r²SCAN+rVV10 predicts that anti-K2NiF4-type K4OBr2 has an elastic stiffness C11 of 44.2 GPa, an elastic stiffness C12 of 5.5 GPa, an elastic stiffness C13 of 9.3 GPa, an elastic stiffness C33 of 42.8 GPa, an elastic stiffness C44 of 5.6 GPa and an elastic stiffness C66 of 8.5 GPa.
r2SCAN predicts that LaAu2Al5 in Immm has an elastic stiffness C44 of 47.0 GPa, an elastic stiffness C55 of 51.2 GPa and an elastic stiffness C66 of 59.3 GPa.
r2SCAN gives Y3GaC3 in Pmma an elastic stiffness C11 of 138 GPa, an elastic stiffness C12 of 48.2 GPa, an elastic stiffness C13 of 52.0 GPa, an elastic stiffness C22 of 168 GPa, an elastic stiffness C23 of 44.2 GPa and an elastic stiffness C33 of 208 GPa.
r²SCAN+rVV10 gives KTl5Br6 in C2/m an elastic stiffness C11 of 31.2 GPa, an elastic stiffness C12 of 12.9 GPa, an elastic stiffness C13 of 19.7 GPa, an elastic stiffness C22 of 30.7 GPa, an elastic stiffness C23 of 19.6 GPa and an elastic stiffness C33 of 24.3 GPa.
r²SCAN+U predicts that GeMoO4 in I41md has an elastic stiffness C11 of 490 GPa, an elastic stiffness C12 of 36.1 GPa, an elastic stiffness C13 of 167 GPa, an elastic stiffness C33 of 529 GPa, an elastic stiffness C44 of 94.3 GPa and an elastic stiffness C66 of 52.4 GPa.
r2SCAN gives Ga2AuRh4Mn in P4/mmm an elastic stiffness C11 of 301 GPa, an elastic stiffness C12 of 121 GPa, an elastic stiffness C13 of 176 GPa, an elastic stiffness C33 of 256 GPa, an elastic stiffness C44 of 100 GPa and an elastic stiffness C66 of 47.0 GPa.
r²SCAN+rVV10 gives GaLa4Te2Se in P2/m an elastic stiffness C44 of 49.0 GPa, an elastic stiffness C55 of 48.7 GPa, an elastic stiffness C66 of 34.2 GPa, an elastic stiffness C15 of -20.8 GPa, an elastic stiffness C25 of 21.7 GPa and an elastic stiffness C35 of 0.5 GPa.
r²SCAN+rVV10 gives NaInBr4 in P212121 an elastic stiffness C44 of 6.8 GPa, an elastic stiffness C55 of 6.6 GPa and an elastic stiffness C66 of 6.2 GPa.